Calculated properties

Q: What does r2SCAN+rVV10 shifted to the HSE06 gap give for C12H6Li2O4 (P21/c, monoclinic)?
A: The refractive index at long wavelengths is 1.92, the electronic permittivity is 3.67, the refractive index at 589 nm is 2.02, the birefringence at long wavelengths is 0.574, the birefringence at 589 nm is 0.706 and the Abbe number is 10.